formula; symmetry; system; method; remark; result
Mg3MoN4; Pmn21; substitutional lithium impurity at the magnesium site, 2a (0, 0.16, 0); r2SCAN with HSE06 band edges; further charges may be stable; emission width at 300 K (electron capture at charge 0) 0.48 eV
LaTa4Ge2; Cmmm; -; DFT-r2SCAN; -; "elastic constant (C44) 85.2 GPa; elastic constant (C55) 91.4 GPa; elastic constant (C66) 80.2 GPa"
AuReN2; P-6m2; -; DFT-r2SCAN; -; formation energy -0.04 eV per atom
Ti2PdC; Cmcm; -; DFT-r2SCAN; -; "interband ε2 (0.5 eV) 78; interband ε2 (0.75 eV) 42; interband ε2 (1 eV) 26; interband ε2 (1.25 eV) 23; interband ε2 (1.5 eV) 24; interband ε2 (2 eV) 21"
MnCo8; I4/mmm; -; DFT-r2SCAN; -; "reflectance (450 nm) 56 %; reflectance (550 nm) 61 %; reflectance (633 nm) 64 %; reflectance (650 nm) 64 %"
Ba2ThAg2Se5; C2/m; substitutional lanthanum impurity at the barium site, substitution level 1/6; DFT-HSE06; doubtful: it includes the strain energy of another functional's geometry; substitution energy 0.61 eV
MgCd2S3; Imm2; substitutional terbium impurity at the cadmium site, optimal growth conditions for forming the defect; r2SCAN with HSE06 band edges; -; "formation energy with Fermi level at valence band top (charge +1) -1.04 eV; formation energy with Fermi level at valence band top (charge 0) 1.70 eV"
Al5Te6; C2/m; -; DFT-HSE06; -; density of states within about 0.4 eV of the Fermi level 0.244 states/eV per atom
Li3VSe2S2; Cmm2; -; DFT-HSE06; -; "computed least direct gap 2.93 eV; computed band gap with spin-orbit coupling 2.59 eV"
Pt2Te3; R-3c; -; r2SCAN+rVV10; -; mean interband ε2 from 800 to 2500 nm 39
sinoite (disilicon dinitride oxide); -; substitutional tungsten impurity at the silicon site; r2SCAN with HSE06 band edges; -; "unpaired electrons (charge +2) 0.00; unpaired electrons (charge +1) 1; unpaired electrons (charge 0) 2; unpaired electrons (charge -1) 1; unpaired electrons (charge -2) 0.00; unpaired electrons (charge -3) 1"
ordered MgSn0.5Ge0.5N2; Pmn21; substitutional aluminum impurity at the magnesium site; DFT-HSE06; -; "transition level above valence band (+1/0) 2.70 eV; transition level below conduction band (+1/0) 0.03 eV"
α-calcium difluoride; -; complex formed by a fluorine interstitial and a substitutional oxygen impurity at the fluorine site; DFT-HSE06; -; net spin moment (charge -1) 1 μB
LaNi4Sn6; Fmm2; -; DFT-r2SCAN; -; formation energy -0.28 eV per atom
CaAuP; Pnma; -; DFT-r2SCAN; -; electron effective mass 0.31 electron masses
ordered MgSn0.5Si0.5As2; I-4; +1% biaxial strain parallel to (100); GLLB-SC; -; hole mass (harmonic mean over directions) 0.297 m_e
ScMgIr; I4mm; -; DFT-r2SCAN; -; "nearest neighbours (Sc–Ir) 2.69 Å; nearest neighbours (Mg–Ir) 2.75 Å"
dimanganese silicate (Mn2SiO4); I-42d; (110) face; r2SCAN+U; -; surface energy 0.98 J/m²
Y4PdTe2Se; P2/m; -; r2SCAN+rVV10; -; "wavelength (dip in reflectance) 540 nm; reflectance (dip in reflectance) 24 %"
Sn2CN4; Aea2; -; DFT-PBEsol; -; static dielectric constant 11.2
ordered Ga0.6Al0.4As0.8Sb0.2; Cm; -; DFT-PBEsol; -; lowest optical phonon at the zone centre (negative if imaginary) 55.59 cm⁻¹
Ti3Ir2In3; P-62m; -; DFT-r2SCAN; -; volume 17.7 Å³ per atom
LaMgRh4; F-43m; -; DFT-r2SCAN; -; "states at the Fermi level per eV per atom of its element (La 5d) 0.46; states at the Fermi level per eV per atom of its element (La 4f) 0.047; states at the Fermi level per eV per atom of its element (Rh 4d) 0.97"
cubic BaO (100) on top of tetragonal Sr2ZnN2 (001); -; -; r2SCAN+rVV10; -; "work of separation 1.45 J/m²; shortest distance across 2.51 Å; interface dipole 0.123 eV"